With r2SCAN, we obtain for monoclinic Zn₃Rb₂O₄ (C2/c) (at a temperature of 300 K) a 50% thermal conductivity accumulation frequency at 100 nm grain size of 52 cm⁻¹ and a 90% thermal conductivity accumulation frequency at 100 nm grain size of 199 cm⁻¹.
With r2SCAN, we obtain for monoclinic HgCu₂GeSe₃S (Cm) (at a temperature of 300 K) a 50% thermal conductivity accumulation frequency at 100 nm grain size of 31 cm⁻¹ and a 90% thermal conductivity accumulation frequency at 100 nm grain size of 97 cm⁻¹.
Calculations on Sr3Ga3Ge2TaO14 (P321) (at 600 K) with r2SCAN yield a 50% thermal conductivity accumulation frequency at 100 nm grain size of 59 cm⁻¹ and a 90% thermal conductivity accumulation frequency at 100 nm grain size of 350 cm⁻¹.
Calculations on hexagonal V₃Ca₂O₈ (P6₃) (at a temperature of 300 K) with r2SCAN+U yield a 50% thermal conductivity accumulation frequency at 100 nm grain size of 72 cm⁻¹ and a 90% thermal conductivity accumulation frequency at 100 nm grain size of 190 cm⁻¹.
Calculations on monoclinic Al₃AsTe₃ (Cm) (at a temperature of 300 K) with r2SCAN+rVV10 yield a 50% thermal conductivity accumulation frequency at 100 nm grain size of 61 cm⁻¹ and a 90% thermal conductivity accumulation frequency at 100 nm grain size of 107 cm⁻¹.
With r2SCAN, we obtain for LaAuO3 (P21/m) (at 300 K) a 50% thermal conductivity accumulation frequency at 100 nm grain size of 71 cm⁻¹ and a 90% thermal conductivity accumulation frequency at 100 nm grain size of 178 cm⁻¹.
With r2SCAN, we obtain for tetragonal AgLaOTe (P4/nmm) (at a temperature of 300 K) a 50% thermal conductivity accumulation frequency at 100 nm grain size of 102 cm⁻¹ and a 90% thermal conductivity accumulation frequency at 100 nm grain size of 349 cm⁻¹.
With r2SCAN+rVV10, we obtain for triclinic In₂MnSe₃S (P1) (at a temperature of 300 K) a 50% thermal conductivity accumulation frequency at 100 nm grain size of 39 cm⁻¹ and a 90% thermal conductivity accumulation frequency at 100 nm grain size of 71 cm⁻¹.